First-principles data

1. hexagonal niobium disilicide(11-21) slab: BEEF-vdW, on RPBE's structures BEEF-vdW oxygen adsorption energy E_ads -1.29 eV